Formula, Space group, Theory, Result
orthorhombic FeCoNi, Imm2, EAM (force field), cell volume 67.20 Å³; number of formula units Z 2
tetragonal KLiSn2, I4_1/acd, DFT-LDA, unit cell volume 2090 Å³; number of formula units Z 16; volume per atom 32.66 Å³
rutile-type manganous fluoride, -, DFT-LDA, cell volume 72.98 Å³; number of atoms in the cell 6
hexagonal Al2MoC2, P-6m2, r2SCAN meta-GGA, unit cell volume (10 atoms) 117.5 Å³; volume per atom 11.75 Å³